DFT results

Te5Se3O16 in #6
functional: SCAN+rVV10
unit cell volume (24 atoms): 359.1 Å³

La4Ni2Zn2BC in #139
functional: r2SCAN
unit cell volume: 435.5 Å³
number of formula units Z: 2

Sr3Ca2ZrIr intermetallic in #129
functional: r2SCAN
unit cell volume (Z = 2): 569.8 Å³

zinc-blende SiGe in F-43m
functional: BEEF-vdW
unit cell volume: 176.4 Å³
number of atoms in the cell: 8

Mg2Ni5B4 (magnesium nickel boride) in #69
functional: r2SCAN
unit cell volume (Z = 4): 458.5 Å³

CsCl-type TiAl
functional: PBE
unit cell volume: 32.33 Å³
number of atoms in the cell: 2
volume per atom: 16.17 Å³

Zr3Cu4Ga2 in P-62m
functional: SevenNet-0 (machine-learned potential)
unit cell volume: 145.8 Å³
number of formula units Z: 1

UFe5Si3 (uranium iron silicide) in #123
functional: PBEsol
remark: doubtful
unit cell volume: 111.8 Å³
number of atoms in the cell: 9

Ti2NbVSi8 (titanium niobium vanadium silicide) in #21
functional: PBE
unit cell volume (Z = 2): 334.7 Å³
volume per atom: 13.95 Å³

RbBi3O4I2 in #38
functional: r2SCAN
unit cell volume: 478.6 Å³
number of atoms in the cell: 20

AgZn2Ga in R3m
functional: HISS
unit cell volume (hexagonal axes): 195.2 Å³
number of formula units Z: 3

wulfenite (PbMoO4) in #88
functional: LDA
unit cell volume (Z = 4): 337.9 Å³